tetragonal Ba4AgIn (P4/mmm), Cu dopant on an Ag site (Cu(Ag)), 1 out of 4; DFT-PBEsol; substitution energy 0.7 eV
hexagonal Mg5Zn3 (P6_3/mcm), Sn dopant on a Mg site (Sn(Mg)) (8-fold site), 1 out of 20; hybrid DFT (HSE06) (remark: doubtful: it includes the strain energy of another functional's geometry); substitution energy 0.2 eV
tetragonal YMnRuC2 (I-4m2), Mo dopant on a Ru site (Mo(Ru)), 1 out of 5; DFT-PBEsol; substitution energy 0.5 eV
rhombohedral Ag5Al3 (R3m), In dopant on an Ag site (In(Ag)) (site 4 of 5), 1 out of 20; DFT (r2SCAN); substitution energy 0.1 eV
scheelite-type barium molybdate(VI), Pb dopant on a Mo site (Pb(Mo)), 1 out of 4; hybrid DFT (HSE06); substitution energy 10.1 eV
rhombohedral ScRu2RhGa4 (R-3m), Si dopant on a Ga site (Si(Ga)) (next to 6 Ga, 3 Rh, 4 Ru and 1 Sc), 1 out of 16; hybrid DFT (HSE06) (remark: doubtful: it includes the strain energy of another functional's geometry); substitution energy -0.1 eV
Rb2PbSnF6 (R3), S substituting for F (next to 1 Sn), 1 in 24; DFT (LDA) (remark: doubtful: it includes the strain energy of another functional's geometry); substitution energy 3.8 eV
orthorhombic TiGeO4 (P2_12_12), Sb dopant on a Ge site (Sb(Ge)), 1 out of 8; PET-OMat-S (machine-learned potential); substitution energy 0.6 eV
tetragonal AISe, Co dopant on an In site (Co(In)), 1 out of 8; BLYP (remark: doubtful: it includes the strain energy of another functional's geometry); substitution energy 1.9 eV
tetragonal Hf3Fe2Ni (P4/mmm), Co dopant on a Ni site (Co(Ni)), 1 out of 4; DFT-PBEsol; substitution energy 0.1 eV
Ti6PdAu (Pm-3), In substituting for Pd, 1 in 4; TM (remark: doubtful: it includes the strain energy of another functional's geometry); substitution energy 0.3 eV
tetragonal Ca2Pt3PdZn4 (P-4m2), Li dopant on a Zn site (Li(Zn)) (site 2 of 3), 1 out of 16; DFT-PBEsol; substitution energy 0.2 eV